Computed values

formula  space group  functional  result
NaNi4As12  Im-3  r2SCAN  cell volume V (Z = 2) 591.6 Å³; volume per atom 17.40 Å³
Si8C5Ge3  Pm  PBEsol  cell volume V 213.4 Å³; number of formula units Z 1
Si4C3Ge  Cm  SevenNet-0 (machine-learned potential)  volume of the unit cell 209.6 Å³; number of formula units Z 2
LuO  P63/mmc  HSE06  unit-cell volume 52.58 Å³; number of formula units Z 2; volume per atom 13.15 Å³
AsVO4  I41/amd  PBEsol  unit-cell volume 284.6 Å³; number of atoms in the cell 24
costibite CoSbS  -  MACE-MPA-0 (machine-learned potential)  conventional cell volume 102.3 Å³; number of atoms in the cell 6; volume per atom 17.05 Å³
TiPdZnAl  F-43m  HSE03+SOC  unit-cell volume (16 atoms) 239.2 Å³; volume per atom 14.95 Å³
TaN  P6_3/mmc  r2SCAN+rVV10  volume of the conventional unit cell (Z = 2) 43.00 Å³
ScMo2GaB4  Pmmm  r2SCAN  cell volume 84.24 Å³; number of atoms in the cell 8; volume per atom 10.53 Å³
LiAgCl2  I-42d  r2SCAN+D3(BJ)  volume of the conventional unit cell (16 atoms) 361.6 Å³; volume per atom 22.60 Å³
TaAl2  P6_222  MACE-MPA-0 (machine-learned potential)  cell volume V 149.1 Å³; number of atoms in the cell 9
Ba3NiTa2O9  P-3m1  r2SCAN  cell volume 203.4 Å³; number of atoms in the cell 15
HfMnB4  P6/mmm  r2SCAN  cell volume V (6 atoms) 53.16 Å³
K6InP3  P1  r2SCAN+rVV10  volume of the conventional unit cell 638.4 Å³; number of formula units Z 2
Ag3ZrBr7  Cm  r2SCAN+rVV10  volume of the unit cell 647.2 Å³; number of atoms in the cell 22
Na4EuSi2S6  C2/m  PBE  unit-cell volume (26 atoms) 592.3 Å³